crystal	symmetry	case	method	lowest optical phonon frequency at Γ (imaginary shown as negative) [1/cm]
ordered MoSSe0.5Te0.5	#8	biaxial ε∥ = -1%, (100) plane	HSE06+D3(BJ)	118.7